Computed values

Q: What does PET-MAD-S 1.6 (machine-learned potential) give for In3BAs3Sb (space group Pm)?
A: The cell volume (Z = 1) is 205.6 Å³.

Q: What does r2SCAN give for ThCo2Be2 (space group I4/mmm)?
A: The cell volume V (10 atoms) is 137.2 Å³.

Task: estimate the PBEsol result for the Ni-Au-In compound Ni₅AuIn₉ (space group P31m).
Answer: unit cell volume 270.5 Å³ and number of formula units Z 1

Q: What does PBE give for Ir (space group Im-3m)?
A: The cell volume is 30.14 Å³ and the number of atoms in the cell is 2.

Task: estimate the r2SCAN result for Ca4PtO6 (space group R-3c).
Answer: conventional cell volume (hexagonal axes, Z = 6) 842.8 Å³

Task: estimate the SevenNet-l3i5 (machine-learned potential) result for PbTi₂ZrO₆ (lead titanium zirconium oxide) (space group R32).
Answer: unit cell volume (hexagonal axes, 30 atoms) 363.5 Å³

Q: What does r2SCAN give for the Ca-Pd-Ga compound Ca₂Pd₂Ga (space group Immm)?
A: The unit cell volume is 215.0 Å³ and the number of formula units Z is 2.

Task: estimate the SCAN+rVV10 result for CdHgTe₂ (cadmium mercury telluride) (space group Pmn2₁).
Answer: unit cell volume (8 atoms) 287.8 Å³

Task: estimate the PET-MAD-S 1.6 (machine-learned potential) result for the Pd-Au-In compound Pd₄AuIn (space group C2/m).
Answer: cell volume V 193.1 Å³ and number of atoms in the cell 12

Q: What does LDA give for SiCl₃ (space group C2/m)?
A: The unit cell volume (16 atoms) is 410.4 Å³.

Task: estimate the r2SCAN result for CsSmO₂ (cesium samarium oxide) (space group P6₃/mmc).
Answer: volume of the conventional unit cell (Z = 2) 156.6 Å³

Q: What does MACE-MPA-0 (machine-learned potential) give for La₂PdZnO₆ (lanthanum palladium zinc oxide) (space group R-3)?
A: The conventional cell volume (hexagonal axes) is 382.7 Å³, the number of formula units Z is 3 and the volume per atom is 12.76 Å³.